compound & symmetry & functional & result \\
\hline
Mn₃Co₄Ga & #139 & r²SCAN & formation energy relative to the convex hull 46 meV/atom; E_coh 4.09 eV atom⁻¹; Fermi-level density of states 0.62 per eV per atom; unrenormalized Sommerfeld coefficient γ0 11.76 mJ/(mol K²); ρ_calc 8.54 g/cc \\
Ag₃Cr(NH₃)₆(CN)₆·2H₂O & #2 & r2SCAN+rVV10 & vibrational contribution to the entropy at 50 K 106 J/(mol K); vibrational contribution to the entropy at 100 K 262 J/(mol K); vibrational contribution to the entropy at 200 K 547 J/(mol K); vibrational contribution to the entropy at 298 K 773 J/(mol K); vibrational contribution to the entropy at 600 K 1251 J/(mol K); vibrational contribution to the entropy at 1000 K 1679 J/(mol K) \\
YHfAl & #129 & r²SCAN & formation energy relative to the convex hull 75 meV/atom; E_coh 4.96 eV atom⁻¹; Fermi-level density of states 0.84 per eV per atom; unrenormalized Sommerfeld coefficient γ0 5.97 mJ/(mol K²); ρ_calc 6.63 g/cc; energy of formation including the spin-orbit interaction -0.269 eV atom⁻¹ \\
ScHfTi & #187 & r²SCAN & formation energy relative to the convex hull 68 meV/atom; E_coh 4.97 eV atom⁻¹; Fermi-level density of states 0.83 per eV per atom; unrenormalized Sommerfeld coefficient γ0 5.88 mJ/(mol K²); ρ_calc 7.19 g/cc; energy of formation including the spin-orbit interaction 0.055 eV atom⁻¹ \\
Sr₂TiNbO₆ & #225 & PBEsol+DMFT & coefficient of the T-linear term in the electronic heat capacity 8.19 mJ/(mol K²) \\
Mg₃Pd₂In₂ & #166 & r²SCAN & formation energy relative to the convex hull 0.0 meV/atom; E_coh 3.09 eV atom⁻¹; Fermi-level density of states 0.26 per eV per atom; unrenormalized Sommerfeld coefficient γ0 4.27 mJ/(mol K²); ρ_calc 6.38 g/cc \\
Nb₃As & #223 & PBEsol+DMFT & coefficient of the T-linear term in the electronic heat capacity 4.076 mJ/(mol K²) \\
Sc₆Fe₅Al₇ & #193 & r²SCAN & formation energy relative to the convex hull 0.0 meV/atom; E_coh 4.44 eV atom⁻¹; Fermi-level density of states 0.63 per eV per atom; unrenormalized Sommerfeld coefficient γ0 26.6 mJ/(mol K²); ρ_calc 4.12 g/cc \\